Computed values

crystal & space group & functional & result \\
\hline
C3CaS6Ta6 & C2/m, no. 12 & r2SCAN & calcium electric field gradient (V_zz) -2.63 ×10²¹ V/m²; EFG asymmetry parameter η at the Ca site 0.00; absolute value of the nuclear quadrupole coupling constant of calcium 2.60 MHz; highest nuclear quadrupole resonance frequency of calcium 0.557 MHz \\
La2Pt6SiSn & Pmmn, no. 59 & r2SCAN & lanthanum electric field gradient (V_zz) 2.77 ×10²¹ V/m²; absolute value of the nuclear quadrupole coupling constant of lanthanum 13.8 MHz; highest nuclear quadrupole resonance frequency of lanthanum 2.95 MHz; tin electric field gradient (V_zz) 6.89 ×10²¹ V/m²; EFG asymmetry parameter η at the Sn site 0.44 \\
Br6CeLiTl & P-31c, no. 163 & r2SCAN+rVV10 & bromine electric field gradient (V_zz) 8.30 ×10²¹ V/m²; EFG asymmetry parameter η at the Br site 0.80; absolute value of the nuclear quadrupole coupling constant of bromine 61.9 MHz; highest nuclear quadrupole resonance frequency of bromine 34.1 MHz \\
Au4Ba2BiSn3 & P-4m2, no. 115 & r2SCAN & barium electric field gradient (V_zz) 2.26 ×10²¹ V/m²; EFG asymmetry parameter η at the Ba site 0.68; absolute value of the nuclear quadrupole coupling constant of barium 12.9 MHz; highest nuclear quadrupole resonance frequency of barium 6.93 MHz; bismuth electric field gradient (V_zz) -38.6 ×10²¹ V/m²; EFG asymmetry parameter η at the Bi site 0.00 \\
AgCl6Na2Pd & P1, no. 1 & r2SCAN & silver electric field gradient (V_zz) -4.92 ×10²¹ V/m²; EFG asymmetry parameter η at the Ag site 0.21 \\
Pd7Si2Sr3 & R-3m, no. 166 & r2SCAN & silicon electric field gradient (V_zz) -2.62 ×10²¹ V/m²; EFG asymmetry parameter η at the Si site 0.00 \\
AlO6TbTe & P312, no. 149 & r2SCAN & aluminum electric field gradient (V_zz) 0.42 ×10²¹ V/m²; EFG asymmetry parameter η at the Al site 0.00; absolute value of the nuclear quadrupole coupling constant of aluminum 1.50 MHz; highest nuclear quadrupole resonance frequency of aluminum 0.449 MHz; tellurium electric field gradient (V_zz) 2.36 ×10²¹ V/m²; EFG asymmetry parameter η at the Te site 0.00 \\
Al2CrS4 & I-4, no. 82 & r2SCAN & chromium electric field gradient (V_zz) -4.62 ×10²¹ V/m²; EFG asymmetry parameter η at the Cr site 0.00; absolute value of the nuclear quadrupole coupling constant of chromium 16.7 MHz; highest nuclear quadrupole resonance frequency of chromium 8.37 MHz; sulfur electric field gradient (V_zz) -6.51 ×10²¹ V/m²; EFG asymmetry parameter η at the S site 0.42 \\
AgO4Te & P21/c, no. 14 & r2SCAN & silver electric field gradient (V_zz) -5.09 ×10²¹ V/m²; EFG asymmetry parameter η at the Ag site 0.87; tellurium electric field gradient (V_zz) -17.1 ×10²¹ V/m²; EFG asymmetry parameter η at the Te site 0.20 \\
I6Na2RbY & C2, no. 5 & r2SCAN+rVV10 & rubidium electric field gradient (V_zz) 1.47 ×10²¹ V/m²; EFG asymmetry parameter η at the Rb site 0.53; absolute value of the nuclear quadrupole coupling constant of rubidium 4.75 MHz; highest nuclear quadrupole resonance frequency of rubidium 2.48 MHz; yttrium electric field gradient (V_zz) -1.41 ×10²¹ V/m²; EFG asymmetry parameter η at the Y site 0.44 \\
β-silver iodate & - & r2SCAN+rVV10 & silver electric field gradient (V_zz) 6.45 ×10²¹ V/m²; EFG asymmetry parameter η at the Ag site 0.46; iodine electric field gradient (V_zz) -53.9 ×10²¹ V/m²; EFG asymmetry parameter η at the I site 0.04; absolute value of the nuclear quadrupole coupling constant of iodine 897 MHz; highest nuclear quadrupole resonance frequency of iodine 269 MHz \\
Cu4Ga2Y3 & C2/m, no. 12 & r2SCAN & gallium electric field gradient (V_zz) 9.16 ×10²¹ V/m²; EFG asymmetry parameter η at the Ga site 0.28; absolute value of the nuclear quadrupole coupling constant of gallium 37.9 MHz; highest nuclear quadrupole resonance frequency of gallium 19.2 MHz \\
Ag2Mg3Y3Zn & P-62m, no. 189 & r2SCAN & silver electric field gradient (V_zz) 5.26 ×10²¹ V/m²; EFG asymmetry parameter η at the Ag site 0.00; zinc electric field gradient (V_zz) 1.28 ×10²¹ V/m²; EFG asymmetry parameter η at the Zn site 0.00; absolute value of the nuclear quadrupole coupling constant of zinc 3.76 MHz; highest nuclear quadrupole resonance frequency of zinc 1.13 MHz \\
Rb3Mn2GeBr9 & P-3m1 & r2SCAN+U+rVV10 & manganese electric field gradient (V_zz) 0.051 ×10²¹ V/m²; EFG asymmetry parameter η at the Mn site 0.00; absolute value of the nuclear quadrupole coupling constant of manganese 0.408 MHz; highest nuclear quadrupole resonance frequency of manganese 0.122 MHz; germanium electric field gradient (V_zz) 0.048 ×10²¹ V/m²; EFG asymmetry parameter η at the Ge site 0.00 \\
Cu5MgZn2 & P4/mmm, no. 123 & r2SCAN & magnesium electric field gradient (V_zz) -0.05 ×10²¹ V/m²; EFG asymmetry parameter η at the Mg site 0.00; absolute value of the nuclear quadrupole coupling constant of magnesium 0.223 MHz; highest nuclear quadrupole resonance frequency of magnesium 0.067 MHz \\
K2ScU3O11 & C2/c & r2SCAN+U & potassium electric field gradient (V_zz) 0.61 ×10²¹ V/m²; EFG asymmetry parameter η at the K site 0.37; absolute value of the nuclear quadrupole coupling constant of potassium 0.893 MHz; highest nuclear quadrupole resonance frequency of potassium 0.456 MHz; scandium electric field gradient (V_zz) -3.53 ×10²¹ V/m²; EFG asymmetry parameter η at the Sc site 0.32 \\
Ba2CaZn3 & Cmmm, no. 65 & r2SCAN & calcium electric field gradient (V_zz) 1.12 ×10²¹ V/m²; EFG asymmetry parameter η at the Ca site 0.37; absolute value of the nuclear quadrupole coupling constant of calcium 1.11 MHz; highest nuclear quadrupole resonance frequency of calcium 0.234 MHz \\
RbSe4Y & P4/nbm, no. 125 & r2SCAN+rVV10 & rubidium electric field gradient (V_zz) -3.48 ×10²¹ V/m²; EFG asymmetry parameter η at the Rb site 0.00; absolute value of the nuclear quadrupole coupling constant of rubidium 11.2 MHz; highest nuclear quadrupole resonance frequency of rubidium 5.62 MHz; yttrium electric field gradient (V_zz) 1.75 ×10²¹ V/m²; EFG asymmetry parameter η at the Y site 0.00 \\
Sc5As2 & C2/c & r2SCAN & arsenic electric field gradient (V_zz) 5.85 ×10²¹ V/m²; EFG asymmetry parameter η at the As site 0.88; absolute value of the nuclear quadrupole coupling constant of arsenic 44.0 MHz; highest nuclear quadrupole resonance frequency of arsenic 24.7 MHz \\
Al3HfTi5 & P63/mcm, no. 193 & r2SCAN & hafnium electric field gradient (V_zz) 8.50 ×10²¹ V/m²; EFG asymmetry parameter η at the Hf site 0.00; absolute value of the nuclear quadrupole coupling constant of hafnium 693 MHz; highest nuclear quadrupole resonance frequency of hafnium 148 MHz; aluminum electric field gradient (V_zz) 0.98 ×10²¹ V/m²; EFG asymmetry parameter η at the Al site 0.64 \\
Co9MnTa2 & P4/mmm, no. 123 & r2SCAN & tantalum electric field gradient (V_zz) -2.10 ×10²¹ V/m²; EFG asymmetry parameter η at the Ta site 0.00; absolute value of the nuclear quadrupole coupling constant of tantalum 161 MHz; highest nuclear quadrupole resonance frequency of tantalum 34.5 MHz; manganese electric field gradient (V_zz) 0.67 ×10²¹ V/m²; EFG asymmetry parameter η at the Mn site 0.00 \\
C10H8Br2N2Pb & C2/c, no. 15 & r2SCAN+rVV10 & bromine electric field gradient (V_zz) -9.21 ×10²¹ V/m²; EFG asymmetry parameter η at the Br site 0.82; absolute value of the nuclear quadrupole coupling constant of bromine 68.7 MHz; highest nuclear quadrupole resonance frequency of bromine 38.0 MHz \\
Au2Cl2S & P-1, no. 2 & r2SCAN+rVV10 & sulfur electric field gradient (V_zz) 10.7 ×10²¹ V/m²; EFG asymmetry parameter η at the S site 0.57; absolute value of the nuclear quadrupole coupling constant of sulfur 18.0 MHz; highest nuclear quadrupole resonance frequency of sulfur 9.47 MHz \\
C16H12ClFN2 & P-1 & r2SCAN+rVV10 & chlorine electric field gradient (V_zz) 33.6 ×10²¹ V/m²; EFG asymmetry parameter η at the Cl site 0.21; absolute value of the nuclear quadrupole coupling constant of chlorine 66.3 MHz; highest nuclear quadrupole resonance frequency of chlorine 33.4 MHz; fluorine electric field gradient (V_zz) 27.4 ×10²¹ V/m²; EFG asymmetry parameter η at the F site 0.12 \\
BrO2PbSb & Cmcm, no. 63 & r2SCAN & oxygen electric field gradient (V_zz) 4.51 ×10²¹ V/m²; EFG asymmetry parameter η at the O site 0.87; absolute value of the nuclear quadrupole coupling constant of oxygen 2.79 MHz; highest nuclear quadrupole resonance frequency of oxygen 0.754 MHz; bromine electric field gradient (V_zz) 3.48 ×10²¹ V/m²; EFG asymmetry parameter η at the Br site 0.59 \\
Ag2GaSr & Pnma, no. 62 & r2SCAN & strontium electric field gradient (V_zz) 4.22 ×10²¹ V/m²; EFG asymmetry parameter η at the Sr site 0.62; absolute value of the nuclear quadrupole coupling constant of strontium 31.1 MHz; highest nuclear quadrupole resonance frequency of strontium 5.02 MHz; silver electric field gradient (V_zz) -10.4 ×10²¹ V/m²; EFG asymmetry parameter η at the Ag site 0.86 \\
C9H9BrO & P21/c, no. 14 & r2SCAN+rVV10 & oxygen electric field gradient (V_zz) -16.0 ×10²¹ V/m²; EFG asymmetry parameter η at the O site 0.93; absolute value of the nuclear quadrupole coupling constant of oxygen 9.88 MHz; highest nuclear quadrupole resonance frequency of oxygen 2.64 MHz; bromine electric field gradient (V_zz) 68.9 ×10²¹ V/m²; EFG asymmetry parameter η at the Br site 0.04 \\
C6H18HgMnN4Sb2Se5 & P-1, no. 2 & r2SCAN+rVV10 & manganese electric field gradient (V_zz) -1.97 ×10²¹ V/m²; EFG asymmetry parameter η at the Mn site 0.74; absolute value of the nuclear quadrupole coupling constant of manganese 15.7 MHz; highest nuclear quadrupole resonance frequency of manganese 4.34 MHz \\
La2Co3RuP4 & P-4m2 & r2SCAN & lanthanum electric field gradient (V_zz) -1.33 ×10²¹ V/m²; EFG asymmetry parameter η at the La site 0.79; absolute value of the nuclear quadrupole coupling constant of lanthanum 6.64 MHz; highest nuclear quadrupole resonance frequency of lanthanum 1.33 MHz; ruthenium electric field gradient (V_zz) -1.96 ×10²¹ V/m²; EFG asymmetry parameter η at the Ru site 0.00 \\
AsCaClZn & R-3m, no. 166 & r2SCAN+rVV10 & chlorine electric field gradient (V_zz) -1.79 ×10²¹ V/m²; EFG asymmetry parameter η at the Cl site 0.00; absolute value of the nuclear quadrupole coupling constant of chlorine 3.54 MHz; highest nuclear quadrupole resonance frequency of chlorine 1.77 MHz \\
In4La3Ni2 & C2/m, no. 12 & r2SCAN & nickel electric field gradient (V_zz) 7.39 ×10²¹ V/m²; EFG asymmetry parameter η at the Ni site 0.17; absolute value of the nuclear quadrupole coupling constant of nickel 28.9 MHz; highest nuclear quadrupole resonance frequency of nickel 14.5 MHz \\
GaO6Sb2 & P42/mnm, no. 136 & r2SCAN & gallium electric field gradient (V_zz) 2.26 ×10²¹ V/m²; EFG asymmetry parameter η at the Ga site 0.53; absolute value of the nuclear quadrupole coupling constant of gallium 9.35 MHz; highest nuclear quadrupole resonance frequency of gallium 4.89 MHz; antimony electric field gradient (V_zz) 4.45 ×10²¹ V/m²; EFG asymmetry parameter η at the Sb site 1 \\